Simulation summary

crystal	symmetry	method	result
cassiterite (SnO2)	-	LAK	conventional cell volume 73.40 Å³; number of atoms in the cell 6
AlB2-type LuB2	-	GGA-PBE	conventional cell volume (3 atoms) 33.48 Å³
Y15Ge32 (yttrium germanide)	P321	r2SCAN meta-GGA	conventional cell volume 1031 Å³; number of atoms in the cell 47
Mn-Pt-Ni compound Mn3Pt4Ni4	Immm	r2SCAN meta-GGA	conventional cell volume (22 atoms) 294.2 Å³
SrZn2N2 (strontium zinc nitride)	P-3m1	r2SCAN meta-GGA	conventional cell volume (Z = 1) 67.10 Å³
CdAg2SiS2Se2	Fmm2	HSE06 hybrid DFT	conventional cell volume (Z = 4) 772.5 Å³
Au-Zn compound Au7Zn	Fm-3m	r2SCAN+rVV10	conventional cell volume 539.8 Å³; number of formula units Z 4
Lu-Cu compound LuCu2	Fd-3m	rMS-RPBEl	conventional cell volume (Z = 8) 384.4 Å³
Zn2CoO4	P4122	r2SCAN+U	conventional cell volume 282.2 Å³; number of formula units Z 4
ZrSrAsH	P4/nmm	GGA-PBEsol	conventional cell volume 163.0 Å³; number of atoms in the cell 8; volume per atom 20.38 Å³
ZrSeS	P2/m	r2SCAN+rVV10	conventional cell volume (12 atoms) 286.7 Å³
CdCl2 (cadmium chloride)	P4_2/mnm	r2SCAN meta-GGA	conventional cell volume (6 atoms) 152.8 Å³; volume per atom 25.47 Å³
Li-Ag compound LiAg3	I4/mmm	MACE-MPA-0 (machine-learned potential)	conventional cell volume (8 atoms) 138.7 Å³
CsNaTcI6	P312	r2SCAN+rVV10	conventional cell volume (Z = 1) 419.6 Å³
pyrochlore La2Hf2O7	Fd-3m	r2SCAN+D3(BJ)	conventional cell volume (Z = 8) 1242 Å³
Zn	P6_3/mmc	r2SCAN meta-GGA	conventional cell volume 58.68 Å³; number of atoms in the cell 4; volume per atom 14.67 Å³